BaAgZnGe2 (I-4m2)
functional: DFT (r2SCAN)
unit-cell volume (10 atoms): 223.4 Å³
volume per atom: 22.34 Å³

W3OsS4 (P-1)
functional: HISS
unit-cell volume (16 atoms): 256.5 Å³

Ti3HfO8 (Pmmm, orthorhombic)
functional: PET-OMAD-S (machine-learned potential)
unit-cell volume (12 atoms): 113.8 Å³
volume per atom: 9.484 Å³

ZnNiPtTi (I-4m2, tetragonal)
functional: DFT (r2SCAN)
unit-cell volume (Z = 2): 108.1 Å³

Cs2GeCl4Br2 (I4/mmm, tetragonal)
functional: DFT (PBEsol)
unit-cell volume (Z = 2): 557.4 Å³

phenacite-type germanium nitride
functional: MACE-MPA-0 (machine-learned potential)
unit-cell volume (Z = 2): 177.3 Å³

MnCaLi3N3 (R-3, rhombohedral)
functional: DFT (PBE)
unit-cell volume (hexagonal axes, 48 atoms): 524.4 Å³

HfCoCl6 (C2/c, monoclinic)
functional: r2SCAN+U+rVV10
unit-cell volume (32 atoms): 781.4 Å³